[DFT-r2SCAN] MnFe3Al4 (space group P4/mmm, #123): cell volume V = 102.8 Å³, number of atoms in the cell = 8
[DFT-HSE06] melilite-type barium magnesium disilicate: unit cell volume (Z = 2) = 365.9 Å³
[DFT-PBEsol] Ru2CoIrSi8 (space group R-3m, #166): unit cell volume (hexagonal axes) = 520.8 Å³, number of formula units Z = 3
[DFT-PBE] Zr3Ru3VSi2 (space group P-62m, #189): unit cell volume (Z = 1) = 146.8 Å³
[r²SCAN+U] Ni5O8 (space group C2/m, #12): unit-cell volume = 801.8 Å³, number of atoms in the cell = 78
[SCAN+rVV10] Hf2TiSi2 (space group P4/mbm, #127): unit cell volume = 168.4 Å³, number of formula units Z = 2, volume per atom = 16.84 Å³
[DFT-r2SCAN] sodium thioarsenite (space group P213, #198): unit cell volume = 621.3 Å³, number of formula units Z = 4
[DFT-PBE] Ni2CuSn (space group Fm-3m): cell volume = 215.2 Å³, number of atoms in the cell = 16, volume per atom = 13.45 Å³